DFT results

| formula | space group | system | functional | remark | result |
|---|---|---|---|---|---|
| InGeSbTe$_3$ | P3m1, No. 156 | on the lattice of InGeGaTe3 | LDA | - | density of states N(E) averaged over approximately E$_F$ ± 0.2 eV 0.149 states/eV per atom |
| Fe$_2$Cu$_4$InGa | P4/mmm, No. 123 | - | PBEsol | - | density of states N(E) averaged over approximately E$_F$ ± 0.2 eV 0.883 states/eV per atom; spin polarization ratio near the Fermi energy -63.04 %; maximum spin magnetic moment on a single atom 2.462 μB; E$_{MCA}$ (positive: easy axis, negative: easy plane) 0.023 meV per atom; MAE density (easy axis if positive) 0.291 MJ/m³; local orbital moment on the most magnetic species 0.067 μB |
| LaZn$_4$Ag$_2$ | I4/mmm, No. 139 | - | HSE06 | - | density of states N(E) averaged over approximately E$_F$ ± 0.2 eV 0.272 states/eV per atom |
| VO (vanadium monoxide) | P4/nmm, No. 129 | - | HSE06 | - | density of states N(E) averaged over approximately E$_F$ ± 0.2 eV 0.399 states/eV per atom; average Fermi velocity 6.590 10⁵ m/s |
| Ti$_2$VSSe$_5$ | P3m1, No. 156 | - | TM | - | density of states N(E) averaged over approximately E$_F$ ± 0.2 eV 0.382 states/eV per atom; spin polarization ratio near the Fermi energy 47.78 %; maximum spin magnetic moment on a single atom 1.210 μB |
| Nb$_2$VAu (110) surface | P4/mmm, No. 123 | 11.4 Å film | r2SCAN | doubtful | density of states N(E) averaged over approximately E$_F$ ± 0.2 eV 0.845 states/eV per atom |
| HfNbSnS$_6$ | P312, No. 149 | two-dimensional (2D) nanosheet, 2 layers | HSEsol | - | density of states N(E) averaged over approximately E$_F$ ± 0.2 eV 0.147 states/eV per atom |
| IrRuO$_3$ | Pm$\bar{3}$m, No. 221 | - | revTPSS | doubtful | density of states N(E) averaged over approximately E$_F$ ± 0.2 eV 1.152 states/eV per atom; spin polarization ratio near the Fermi energy -39.10 %; maximum spin magnetic moment on a single atom 1.891 μB |
| monoclinic IrBi2(0 0 1) | C2/m, #12 | 5.8 Å thick | r2SCAN | doubtful: the cells may differ in a second way, such as a distortion that only some of them made, so their differences needn't come from the stated change | density of states N(E) averaged over approximately E$_F$ ± 0.2 eV 0.747 states/eV per atom |
| Ag3Cu5 | P2/m | +1.5% biaxial strain in the (001) plane | r2SCAN | doubtful: the k-mesh, or the interpolation on it, may be too coarse | density of states N(E) averaged over approximately E$_F$ ± 0.2 eV 0.284 states/eV per atom |
| PtAl4 | R-3m | - | BEEF-vdW | - | density of states N(E) averaged over approximately E$_F$ ± 0.2 eV 0.386 states/eV per atom; polarization-averaged intraband plasma energy 7.537 eV; ω$_p$ (basal plane) 7.616 eV; ħω_p,c 7.378 eV; ⟨ρλ⟩ (orientational average) 8.905 10⁻¹⁶ Ω m²; in-plane ρλ product 9.022 10⁻¹⁶ Ω m² |
| MgLaIrGe2 | I-4m2 | +2.4% uniaxial strain along [001] | rMGGAC | - | density of states N(E) averaged over approximately E$_F$ ± 0.2 eV 0.400 states/eV per atom |
| Ni$_2$PdAl | P4/mmm, No. 123 | on the lattice of PdPt2Al | PBEsol | - | density of states N(E) averaged over approximately E$_F$ ± 0.2 eV 1.004 states/eV per atom; average Fermi velocity 2.325 10⁵ m/s; spin polarization ratio near the Fermi energy -55.46 %; maximum spin magnetic moment on a single atom 0.341 μB |
| YRh$_2$PtB | P4/mmm, No. 123 | on the lattice of LaRh2PtB | OFR2 | - | density of states N(E) averaged over approximately E$_F$ ± 0.2 eV 0.069 states/eV per atom |
| Cu3Sn | P63/mmc | - | r2SCAN+SOC | doubtful | density of states N(E) averaged over approximately E$_F$ ± 0.2 eV 0.281 states/eV per atom |